DFT results

trigonal ZrSiC2 (No. 156) was studied in SCAN+rVV10, where its volume of the unit cell (4 atoms) equals 53.09 Å³ and its volume per atom equals 13.27 Å³.
Within DFT-r2SCAN, cubic Mg2Sc6O (No. 225) is found to have a volume of the unit cell of 752.7 Å³ and a number of atoms in the cell of 36.